Calculated properties

1. Sc4NiPt2Pd (R-3m): DFT (PBEsol) volume of the conventional unit cell (hexagonal axes, 24 atoms) 404.9 Å³
2. L12 LiAl<sub>3</sub>: PET-OMat-S (machine-learned potential) unit cell volume (4 atoms) 65.02 Å³, volume per atom 16.25 Å³
3. tetragonal lithium yttrium tetrafluoride: DFT (r2SCAN) unit-cell volume (24 atoms) 285.4 Å³
4. Rb2CuAuBr6 (I4/mmm): DFT (r2SCAN) cell volume V (Z = 2) 630.4 Å³
5. ordered Hf<sub>2</sub>In<sub>0.5</sub>Al<sub>0.5</sub> (P-6m2, #187): DFT (r2SCAN) unit cell volume (6 atoms) 124.0 Å³
6. FeVW<sub>6</sub>Se<sub>16</sub> (Amm2, #38): DFT (r2SCAN) conventional cell volume 1042 Å³, number of formula units Z 2
7. Ca<sub>5</sub>P<sub>8</sub> (C2/m, #12): DFT (r2SCAN) unit cell volume 583.7 Å³, number of formula units Z 2
8. C18H26N2O14S2 (P-1): r2SCAN+rVV10 volume of the conventional unit cell (Z = 1) 548.1 Å³
9. NiCu<sub>2</sub>Zn (P4/mmm, #123): DFT (PBE) volume of the unit cell 48.07 Å³, number of formula units Z 1
10. FeSi2 (Cmce): PBE+D3 volume of the conventional unit cell 580.8 Å³, number of formula units Z 16, volume per atom 12.10 Å³
11. Cs<sub>2</sub>VF<sub>4</sub> (I4/mmm, #139): r2SCAN+U volume of the unit cell 269.1 Å³, number of formula units Z 2
12. ordered In<sub>0.2</sub>Al<sub>0.8</sub>P (R3m, #160): DFT (PBEsol) volume of the conventional unit cell (hexagonal axes, 30 atoms) 641.4 Å³
13. delafossite silver chromium dioxide: DFT (PBE) (remark: not the ground state) unit-cell volume (hexagonal axes, Z = 3) 147.7 Å³
14. ScInN<sub>2</sub> (R-3m, #166): DFT (LDA) conventional cell volume (hexagonal axes) 139.1 Å³, number of formula units Z 3
15. CaNiF5 (C2/c): r2SCAN+U volume of the unit cell (28 atoms) 381.9 Å³
16. Rb<sub>2</sub>Na (P-3m1, #164): MACE-MPA-0 (machine-learned potential) unit cell volume (6 atoms) 425.4 Å³
17. InGaN<sub>2</sub> (I-42d, #122): DFT (PBEsol) volume of the unit cell 212.4 Å³, number of formula units Z 4, volume per atom 13.27 Å³
18. Ge<sub>3</sub>S<sub>5</sub>Te (P3m1, #156): r2SCAN+rVV10 volume of the conventional unit cell (Z = 1) 188.3 Å³
19. scheelite-type strontium molybdate(VI) (I4<sub>1</sub>/a, #88): r2SCAN+U volume of the conventional unit cell (Z = 4) 350.9 Å³
20. HfZrN2 (P4/mmm): PET-MAD-S 1.6 (machine-learned potential) unit cell volume 47.57 Å³, number of formula units Z 1, volume per atom 11.89 Å³
21. LaPt<sub>2</sub>Mg<sub>2</sub> (P4/mmm, #123): MS2 unit cell volume (Z = 1) 105.2 Å³, volume per atom 21.05 Å³
22. NbWMo2S8 (Imm2): GFN1-xTB (tight binding) (remark: doubtful: it relaxed to a cell whose proportions differ from the given one's by over 8%) unit cell volume (Z = 2) 411.6 Å³
23. Pa<sub>2</sub>GeAsTe<sub>2</sub> (P4<sub>2</sub>/mmc, #131): DFT (PBEsol) conventional cell volume (12 atoms) 289.1 Å³
24. SnTeS<sub>4</sub> (C2/m, #12): DFT (LDA) unit-cell volume (Z = 2) 267.9 Å³